DFT results

Mg2CdS3 (space group Fdd2), Mg on Cd's site
functional: hybrid DFT (HSE06)
ε(2+/0) − Ev: 0.07 eV
Ec − ε(2+/0): 3.50 eV